Computed values

[PBE+U] Sr3Ni2O5 [Cm] (remark: another spin order may be lower): net magnetic moment = 4.0 μB/formula unit
[r2SCAN meta-GGA] Zr2Ti2VN5 [Imm2] (remark: another spin order may be lower): total magnetic moment = 1.56 μB per formula unit